Computed values

- PbHg2O2 (space group R-3m): r2SCANh computed VBM–CBM gap 0.87 eV
- CuLaAs (space group P6_3/mmc, no. 194): r2SCAN+D3(BJ) computed VBM–CBM gap 0.00 eV
- In8C4S2TeSe (space group Imm2, no. 44): HSE06 computed VBM–CBM gap 0.00 eV
- CaIrO3-type magnesium metasilicate: WC computed VBM–CBM gap 5.13 eV [experimental value: MgSiO3 (enstatite, Pbca): band gap = 8.8 eV (300 K, normal-incidence specular reflectance)]
- PtBa4SeBr2 (space group P2/m, no. 10): HSE06 computed VBM–CBM gap 0.00 eV
- ZrTe1.481S0.519 (space group P-3m1), random alloy: HSE06 computed VBM–CBM gap 0.17 eV
- C8H17ClF2N3O2P (space group P-1): HSE06 computed VBM–CBM gap 5.34 eV
- PbNaRbCl6 (space group P312, no. 149): r2SCAN+rVV10 computed VBM–CBM gap 2.12 eV